First-principles data

compound & space group & case & experiment & theory & result \\
\hline
Zn$_{3}$PtNi$_{2}$La$_{3}$ & P$\bar{6}$2m & - & - & r2SCAN meta-GGA & resistivity times mean free path along worst axis 19.5 ×10⁻¹⁶ Ω m² \\
CrI3 & R-3 & sheet, 2 layers & - & rVV10 & cleavage energy 0.30 J/m² \\
PdNi$_{3}$Fe$_{4}$ & Pmma & - & - & HSE06 hybrid DFT & calculated band gap 0.00 eV \\
magnesium silicide & Fm$\bar{3}$m & pressurized to 3 GPa & - & r2SCAN meta-GGA & lowest optical phonon at the zone centre (negative if imaginary) 282.1 cm⁻¹ \\
Y8Ta8Pt48O & I4mm & no spin & - & r2SCAN meta-GGA & calculated band gap 0.00 eV \\
trititanium aluminide & I4/mmm & - & Ti0.75Al0.25 (alloy, α2): Debye temperature = 495 K (calorimetric, low-temperature calorimetry) & r2SCAN meta-GGA & longitudinal speed of sound in a polycrystal 7.102 km/s; transverse speed of sound in a polycrystal 4.112 km/s; elastic Debye temperature 532.3 K \\
Au$_{3}$PdLa$_{2}$Ge$_{4}$ & P4mm & - & - & r2SCAN meta-GGA & states at the Fermi level per eV per atom of its element (La 5d) 0.52; states at the Fermi level per eV per atom of its element (La 4f) 0.11; states at the Fermi level per eV per atom of its element (Pd 4d) 0.21; states at the Fermi level per eV per atom of its element (Au 5d) 0.12; states at the Fermi level per eV per atom of its element (Ge 4s) 0.058; states at the Fermi level per eV per atom of its element (Ge 4p) 0.37 \\
In2Al2As3Sb & Amm2 & - & - & r2SCAN0 & calculated smallest direct gap 1.404 eV \\